Calculated properties

Task: estimate the MS1 result for cubic MnRhAgSn intermetallic (F-43m) (remark: another spin order may be lower).
Answer: net magnetic moment 4.23 μB/formula unit

Task: estimate the r²SCAN+rVV10 result for LiAgAl2Te4 (I-4).
Answer: net magnetic moment 0.00 μB/formula unit

Task: estimate the PBE result for Y4Bi2Se3 (P-3m1).
Answer: net magnetic moment 0.00 μB/formula unit

Task: estimate the PBEsol result for trigonal Co2In3 intermetallic (P-3m1) (remark: another spin order may be lower).
Answer: net magnetic moment 0.66 μB/formula unit

Q: What does r2SCAN give for rhombohedral Ba2AgO2Cl (R-3m)?
A: The net magnetic moment is 0.00 μB/formula unit.

Q: What does r2SCAN give for tetragonal Ti2VPt9 intermetallic (P4/mmm)?
A: The net magnetic moment is 1.79 μB/formula unit.

Q: What does r2SCAN give for cubic Zr4Fe7Si6 (zirconium iron silicide) (Im-3m)?
A: The net magnetic moment is 0.00 μB/formula unit.

Q: What does r2SCAN give for hexagonal Hf6NiSb2 (hafnium nickel antimonide) (P-62m)?
A: The net magnetic moment is 0.00 μB/formula unit.

Q: What does r²SCAN+rVV10 give for orthorhombic Cs2K2MgIn2As4 (Pccm)?
A: The net magnetic moment is 0.00 μB/formula unit.

Task: estimate the r2SCAN result for PmAuSb (P63/mmc) (remark: 4f moments left out).
Answer: net magnetic moment 0.00 μB/formula unit

Q: What does r²SCAN+U give for rhombohedral Ba2NiTe3O12 (R-3m)?
A: The net magnetic moment is 0.00 μB/formula unit.

Task: estimate the LDA result for rhombohedral BaYbO2 (barium ytterbium oxide) (R-3m) (remark: the magnetic order is undecided).
Answer: net magnetic moment 0.19 μB/formula unit

Q: What does PBEsol give for cubic NaCaNi2H6 (sodium calcium nickel hydride) (Fm-3m)?
A: The net magnetic moment is 0.00 μB/formula unit.

Task: estimate the r²SCAN+rVV10 result for tetragonal Sn3GeS8 (P-4).
Answer: net magnetic moment 0.00 μB/formula unit

Q: What does PBE give for orthorhombic CeNi2Al5 intermetallic (Immm)?
A: The net magnetic moment is 0.00 μB/formula unit.

Task: estimate the r2SCAN result for tetragonal TlCuBr4 (thallium copper bromide) (P4/m).
Answer: net magnetic moment 0.00 μB/formula unit

Q: What does r2SCAN give for sulvanite-type Cu3VTe4?
A: The net magnetic moment is 0.00 μB/formula unit.

Q: What does PBEsol give for tetragonal BeMnSe2 (beryllium manganese selenide) (I-42d)?
A: The net magnetic moment is 0.00 μB/formula unit.

Q: What does HSE06 give for ZnBe2Te3 (Cc)?
A: The net magnetic moment is 0.00 μB/formula unit.

Task: estimate the HSE06 result for monoclinic Mg3MnScN4 (magnesium manganese scandium nitride) (Cm).
Answer: net magnetic moment 0.00 μB/formula unit

Task: estimate the r2SCAN result for cubic Tb5Mg24 intermetallic (I-43m) (remark: 4f moments left out).
Answer: net magnetic moment 0.00 μB/formula unit

Task: estimate the PBEsol result for tetragonal MnFe3N (manganese iron nitride) (P4/mmm).
Answer: net magnetic moment 8.33 μB/formula unit

Task: estimate the r²SCAN+SOC result for cubic Mn3Pt intermetallic (Pm-3m).
Answer: net magnetic moment 9.42 μB/formula unit

Q: What does r²SCAN+rVV10 give for 2H-NbSe2 (P6_3/mmc)?
A: The net magnetic moment is 0.86 μB/formula unit.